{"formula": "PdAgAu", "sg": "No. 12", "xc": "r2SCAN", "reflectivity (450 nm) [%]": 54, "reflectivity (550 nm) [%]": 60, "reflectivity (633 nm) [%]": 62, "reflectivity (650 nm) [%]": 62}
{"formula": "ScRh3C", "sg": "No. 221", "xc": "r2SCAN", "modulus of rigidity (G) [GPa]": 94.6, "Young's modulus of elasticity [GPa]": 250, "ν": 0.32, "ρ_calc [g/cc]": 9.01, "bulk modulus (K) [GPa]": 232, "universal elastic anisotropy index": 0.07}
{"formula": "ordered Cs0.8K0.2Au", "sg": "No. 123", "xc": "r2SCAN", "volume [Å³/atom]": 37.1}
{"formula": "CaY3", "sg": "No. 194", "xc": "r2SCAN", "volume [Å³/atom]": 35.0}
{"formula": "BaCa2Se3", "sg": "No. 164", "xc": "r2SCAN and r2SCAN+rVV10", "clamped-ion dielectric permittivity ε(∞)": 5.10, "ionic part of the relative permittivity": 6.39, "index of refraction": 2.26, "birefringence Δn": 0.019, "sub-bandgap reflectance": 0.149, "electronic polarisability [Å³ per formula unit]": 24.0}
{"formula": "Ba2CrO5", "sg": "No. 12", "case": "(001) slab, top layer O, then CrO, from the bulk band edges", "xc": "HSE06", "surface electron affinity χ [eV]": 3.75}
{"formula": "tin hexathiohypodiphosphate (Sn2P2S6)", "sg": "No. 148", "xc": "r2SCAN+rVV10", "electron band mass [mₑ]": 0.97}
{"formula": "TiCoCuSn", "sg": "No. 216", "xc": "r2SCAN", "average Bader charge of Ti [e]": 1.31, "average Bader charge of Co [e]": -0.80, "average Bader charge of Cu [e]": -0.40, "average Bader charge of Sn [e]": -0.10}
{"formula": "Hf6FeRh5", "sg": "No. 65", "xc": "r2SCAN", "Hf 5d PDOS per atom integrated over occupied states": 2.9, "occupied Hf 5d band centre relative to EF [eV]": -3.09, "Fe 3d PDOS per atom integrated over occupied states": 6.9, "occupied Fe 3d band centre relative to EF [eV]": -1.89, "Rh 4d PDOS per atom integrated over occupied states": 8.3, "occupied Rh 4d band centre relative to EF [eV]": -3.45}
{"formula": "MgV5O12", "sg": "No. 5", "case": "+1% [100] uniaxial strain", "xc": "r2SCAN+rVV10", "total magnetic moment per atom [μ_B/atom]": 0.17}
{"formula": "CaAg3Al2", "sg": "No. 65", "xc": "r2SCAN", "elastic modulus c44 [GPa]": 35.4, "elastic modulus c55 [GPa]": 41.5, "elastic modulus c66 [GPa]": 35.1}
{"formula": "amorphous Ta2O5-La2O3-HfO2 (molar ratio 29.1:28.3:42.5)", "xc": "r2SCAN+rVV10", "remark": "a learned potential made the glass", "site-averaged Hf Born charge [e]": 4.96, "site-averaged La Born charge [e]": 4.31, "site-averaged O Born charge [e]": -2.49, "site-averaged Ta Born charge [e]": 5.70}
{"formula": "BaTe2", "sg": "I4/mcm", "case": "(112) surface, ending in half a plane of Ba2Te2 over Te, from the bulk band edges", "xc": "r2SCAN+rVV10", "surface ionisation energy [eV]": 3.77}
{"formula": "dithallium oxide (Tl2O)", "sg": "No. 166", "xc": "r2SCAN+rVV10 and r2SCAN", "electron–LO-phonon coupling constant αe": 0.455, "stabilisation energy of the electron polaron [meV]": 15, "mean longitudinal optical phonon energy [meV]": 32}
{"formula": "rhombohedral BiAlO3", "sg": "R3c", "case": "+6.75% shear strain between [1-100] and [11-20]", "xc": "PET-MAD-S 1.6 (machine-learned potential)", "E_strain [meV/atom]": 15.78, "τ_shear [GPa]": 6.761}
{"formula": "HgTe6", "sg": "No. 15", "xc": "r2SCAN+rVV10", "ρ_calc [g/cc]": 6.96, "energy relative to competing phases [meV/atom]": 16, "cohesive energy [eV atom⁻¹]": 2.26}